KC3O3 [#70] | r²SCAN | highest LO frequency of the IR-active modes 1636 cm-1
Sr3Fe2SnO9 [P-3m1] | r2SCAN+U | shear modulus G 95.7 GPa | tensile modulus 239 GPa | Poisson ratio (ν) 0.25 | ρ_calc 5.84 g/cm³ | incompressibility K 160 GPa | AU 0.01